First-principles data

A self-localized electron in Ti2FePtSb2 (space group #122) was studied in DFT-r2SCAN (remark: no self-trapped carrier was found), where its trapping energy equals 0.00 eV.

A self-trapped hole in BaSiF6 (space group R-3m) was studied in DFT-r2SCAN, where its trapping energy equals 1.35 eV, its level above valence band equals 3.75 eV and its distortion energy equals 2.40 eV.

A self-trapped hole in SrTe2F10 (space group C2/c) was studied in r2SCAN+rVV10, where its trapping energy equals 1.39 eV, its level above valence band equals 3.95 eV and its distortion energy equals 2.56 eV.

Within DFT-r2SCAN, a self-trapped hole in CuInSeS (space group Cc) (remark: no self-trapped carrier was found) is found to have a trapping energy of 0.00 eV.

A self-trapped electron in KBi4F13 (space group I-4) was studied in DFT-r2SCAN, where its trapping energy equals 1.45 eV, its level below conduction band equals 3.49 eV, its distortion energy equals 2.04 eV and its hopping barrier equals 0.75 eV.

A self-localized electron in SrCaZnP2 (space group #36) was studied in DFT-r2SCAN (remark: no self-trapped carrier was found), where its trapping energy equals 0.00 eV.

A small hole polaron in LiBaAs (space group #187) was studied in r2SCAN+rVV10 (remark: no self-trapped carrier was found), where its trapping energy equals 0.00 eV.

Within DFT-r2SCAN, a small hole polaron in Ag2Cd3P10 (space group #160) (remark: no self-trapped carrier was found) is found to have a trapping energy of 0.00 eV.

Within r2SCAN+rVV10, a small hole polaron in Mg2SnSiAs4 (space group #82) (remark: no self-trapped carrier was found) is found to have a trapping energy of 0.00 eV.

A self-trapped electron in RbOH·H2O (space group Cmc21) was studied in DFT-r2SCAN (remark: no self-trapped carrier was found), where its trapping energy equals 0.00 eV.

A self-localized electron in C2H4CdN8O2 (space group #2) was studied in r2SCAN+rVV10 (remark: the carrier may be free), where its trapping energy equals 0.60 eV, its level below conduction band equals 1.39 eV and its distortion energy equals 0.79 eV.

A small hole polaron in UO3 (space group #221) was studied in DFT-r2SCAN (remark: The perfect crystal gains by a distortion that a defect or a carrier set off in another calculation, so it is probably unstable at 0 K, and these numbers are for the undistorted form; no self-trapped carrier was found), where its trapping energy equals 0.00 eV.

A small hole polaron in ZrTiO4 (space group #13) was studied in DFT-r2SCAN, where its trapping energy equals 0.42 eV, its level above valence band equals 1.36 eV and its distortion energy equals 0.94 eV.

Within r2SCAN+rVV10, a self-trapped electron in rock-salt BaS (space group Fm-3m) (remark: no self-trapped carrier was found) is found to have a trapping energy of 0.00 eV.

A small hole polaron in AgVO3·H2O (space group #62) was studied in r2SCAN+rVV10, where its trapping energy equals 0.59 eV, its level above valence band equals 1.20 eV, its distortion energy equals 0.61 eV and its hopping barrier equals 0.10 eV.

Within DFT-r2SCAN, a self-trapped hole in Mg2Ge3O8 (space group C2/m) is found to have a trapping energy of 0.92 eV, a level above valence band of 2.20 eV, a distortion energy of 1.28 eV and a hopping barrier of 0.41 eV.